GaAl3As3Sb [Cm], -1.5% biaxial strain in the (100) plane by SevenNet-l3i5 (machine-learned potential) → lowest zone-center optical phonon frequency (negative if imaginary) 58.80 cm⁻¹
melt-quenched amorphous Si0.3333O0.6667, point defect Pt_i, avg. over sites by DFT-HSE06 (remark: this method missed its lab check; a learned potential made the glass; HSE06 spreads holes too much in silica; often inside a band) → vertical CTL (+1 → +2) vs. VBM -0.23 eV, EC − Et, vertical transition +1 → +2 7.72 eV, vertical CTL (0 → -1) vs. VBM 7.82 eV, EC − Et, vertical transition 0 → -1 -0.33 eV
inverse perovskite Sr3SbN by r2SCAN+rVV10 → me* (DOS) 0.50 m0, effective DOS Nc (T = 300 K) 8.8e+18 cm^-3, energy separation to the next conduction band 0.00 eV, effective mass (holes) 0.45 m0, density-of-states mass md* for holes 0.83 m0, effective density of states for holes at T = 300 K 1.9e+19 cm^-3
barium molybdenum oxide (Ba3MoO6) [#12], hole-type charge carriers by HSE06 with spin–orbit coupling → maximum power factor divided by relaxation time at 300 K with a Seebeck coefficient magnitude of at least 100 μV/K 5.6 ×10¹⁰ W/(m K² s)
rock-salt HoN(100) with a cubic Si(100) overlayer by r2SCAN+rVV10 → W_sep 1.39 J m⁻², shortest interfacial contact distance 1.82 Å, interface dipole Δ 2.09 eV
Y3CuZn3 [C2/m] by DFT-r2SCAN → cell volume per atom 21.4 Å^3/atom
Al2CS [#122], point defect N_C by DFT-HSE06 → (0/1+) thermodynamic transition level above the valence band edge 2.48 eV, (0/1+) thermodynamic transition level below the conduction band edge 0.05 eV
Ta4Ni7Al4 [P-43m] by DFT-r2SCAN → cell volume per atom 13.6 Å^3/atom